We ran optPBE-vdW on CoPt2Pd2 [I4/mmm] and found that its magnetic moment is 3.05 μB/formula unit.
We ran PBE on CsPS$_4$Sr [P2$_1$, No. 4] and found that its magnetic moment is 0.00 μB/formula unit.
We ran r2SCAN on BCN [P2/m, No. 10] and found that its magnetic moment is 0.00 μB/formula unit.
When LiSmSe2 [R-3m] is calculated with r2SCAN+SOC (remark: other calculations of this phase find no net moment), the magnetic moment is 4.99 μB/formula unit.
We ran r2SCAN+rVV10 on Ga$_2$Mg$_5$Sc [Immm, No. 71] and found that its magnetic moment is 0.00 μB/formula unit.
When Ti4N5 [I4/m] is calculated with r2SCAN, the magnetic moment is 0.00 μB/formula unit.
We ran PBE on AuMn$_6$N$_2$Zn [P4/mmm, No. 123] (remark: another spin order may be lower) and found that its magnetic moment is 10.13 μB/formula unit.
We ran r2SCAN+rVV10 on AgIn$_2$NaSe$_4$ [P2/m, No. 10] and found that its magnetic moment is 0.00 μB/formula unit.
When Se$_4$Y$_3$ [Pm$\bar{3}$m, No. 221] is calculated with r2SCAN+rVV10, the magnetic moment is 0.00 μB/formula unit.
We ran r2SCAN+U on Ca$_7$Mn$_8$O$_{48}$SbTe$_8$ [P1, No. 1] (remark: the magnetic order is undecided) and found that its magnetic moment is 1.00 μB/formula unit.
We ran PBEsol+SOC on vanadium ditelluride [P$\bar{6}$m2, No. 187] (remark: other calculations of this phase find no net moment) and found that its magnetic moment is 0.92 μB/formula unit.
When Cd$_6$I$_3$InSb$_4$ [R3, No. 146] is calculated with r2SCAN+rVV10, the magnetic moment is 0.00 μB/formula unit.
We ran PBEsol on Co2Cu2Al [I4/mmm] (remark: another spin order may be lower) and found that its magnetic moment is 1.28 μB/formula unit.
When RbMo3Te3 [P63/m] is calculated with r2SCAN, the magnetic moment is 0.00 μB/formula unit.
When C$_7$H$_6$CuN$_4$ [Cmcm, No. 63] is calculated with r2SCAN+rVV10, the magnetic moment is 0.00 μB/formula unit.
When Ni2TiSn [Fm-3m] is calculated with PBEsol, the magnetic moment is 0.00 μB/formula unit.
When manganese gallium nitride [Pm$\bar{3}$m, No. 221] is calculated with revPBE, the magnetic moment is 2.88 μB/formula unit.
When titanium dioxide [P$\bar{3}$m1, No. 164] is calculated with r2SCAN+rVV10, the magnetic moment is 0.00 μB/formula unit.
When BCoNi [Fmmm, No. 69] is calculated with PBEsol (remark: other calculations of this phase find no net moment), the magnetic moment is 0.53 μB/formula unit.
We ran r2SCAN on CoMnO$_5$Sr$_2$ [Ima2, No. 46] and found that its magnetic moment is 0.00 μB/formula unit.
When CaMgSn2O6 [R3] is calculated with r2SCAN, the magnetic moment is 0.00 μB/formula unit.
When GeNb$_2$O$_7$ [C2, No. 5] is calculated with r2SCAN, the magnetic moment is 0.00 μB/formula unit.
We ran r2SCAN+D4 on Lu2BiSbO6 [R3] and found that its magnetic moment is 0.00 μB/formula unit.
We ran r2SCAN on Fe$_2$SiV [Fm$\bar{3}$m, No. 225] and found that its magnetic moment is 0.00 μB/formula unit.